{"formula": "Ba2CuO3", "sg": "No. 71", "xc": "r2SCAN+U", "remark": "not an altermagnet", "maximum spin polarization of the current over all directions [%]": 0.00, "max. AM spin splitting [eV]": 0.00, "avg. altermagnetic splitting ΔE_avg [eV]": 0.000}
{"formula": "W2MnCoB2", "sg": "Pmn21", "xc": "DFT (r2SCAN)", "remark": "not an altermagnet", "maximum spin polarization of the current over all directions [%]": 0.00, "max. AM spin splitting [eV]": 0.00, "avg. altermagnetic splitting ΔE_avg [eV]": 0.000}